First-principles data

## Cs₂Na(NH₂)₃ [P4₂/m]
r2SCAN results
energy above the convex hull: 0.0 meV per atom
atomisation energy per atom: 2.98 eV atom⁻¹
volumetric mass density: 2.84 g cm⁻³